| Compound | Space group | Method | Remark | Result |
|---|---|---|---|---|
| LaSbS3 | P21/c, monoclinic | r2SCAN+rVV10 | - | unit-cell volume 513.8 Å³; number of formula units Z 4; volume per atom 25.69 Å³ |
| CdSc2Zr | P4/mmm, tetragonal | PBEsol | - | unit cell volume 87.70 Å³; number of formula units Z 1; volume per atom 21.92 Å³ |
| NaLiK2S2 | C2, monoclinic | r2SCAN | - | unit cell volume 308.0 Å³; number of atoms in the cell 12 |
| Pd2AgSb | Fm-3m | MACE-MPA-0 (machine-learned potential) | - | unit cell volume 280.8 Å³; number of atoms in the cell 16; volume per atom 17.55 Å³ |
| AlRh2 | I4/mmm | PBE | - | unit cell volume 83.15 Å³; number of atoms in the cell 6 |
| Ti4W5 | I4/mmm | EAM (force field) | - | volume of the conventional unit cell 299.1 Å³; number of atoms in the cell 18 |
| beta-brass (CuZn) | Pm-3m, cubic | vdW-DF-cx | - | cell volume (Z = 1) 24.68 Å³; volume per atom 12.34 Å³ |
| Mn3Mg2STe4 | R3m, rhombohedral | HSE06 | not the ground state | volume of the conventional unit cell (hexagonal axes) 928.9 Å³; number of atoms in the cell 30; volume per atom 30.96 Å³ |
| ZnPtS2 | Pnnm, orthorhombic | r2SCAN+rVV10 | - | unit cell volume 297.6 Å³; number of formula units Z 4 |
| Mo2SnPbO8 | P21, monoclinic | r2SCAN | - | conventional cell volume (Z = 2) 395.8 Å³ |
| YbB6 | Pm-3m | revPBE+D3 | - | unit cell volume (Z = 1) 68.11 Å³ |
| BaSrMgH6 | P3m1, trigonal | HSEsol | - | cell volume 114.1 Å³; number of atoms in the cell 9 |